DFT results

Na₃LiCe₂S₆ (space group #12) was studied in HSE, where its calculated lowest direct bandgap equals 2.53 eV and its calculated energy gap including spin-orbit interaction equals 2.37 eV.
Within r²SCAN, KMg3Pd(AsO4)3 (space group C2/c) is found to have a calculated lowest direct bandgap of 1.57 eV.
Within HSE, β-AgGaO₂ is found to have a calculated lowest direct bandgap of 1.94 eV. As measured, it has a band gap of 2.1 eV (β).
RbYZnSe₃ (space group #63) was studied in HSE, where its calculated lowest direct bandgap equals 3.08 eV and its calculated energy gap including spin-orbit interaction equals 2.96 eV.
TlBiS₂ (space group #166) was studied in GGA-PBE, where its calculated lowest direct bandgap equals 0.51 eV. Measurements on it find a band gap of 0.4 eV.
HgPuI₃ (space group #2) was studied in r2SCAN+rVV10, where its calculated lowest direct bandgap equals 0.70 eV and its calculated energy gap including spin-orbit interaction equals 0.74 eV.
K₄NaH₅ (space group #166) was studied in HSE, where its calculated lowest direct bandgap equals 4.50 eV and its calculated energy gap including spin-orbit interaction equals 4.46 eV.
Within HSE, TlAlSn₂F₈ (space group #2) is found to have a calculated lowest direct bandgap of 4.43 eV, a calculated energy gap including spin-orbit interaction of 4.08 eV and a calculated E_g^dir (with SOC) of 4.27 eV.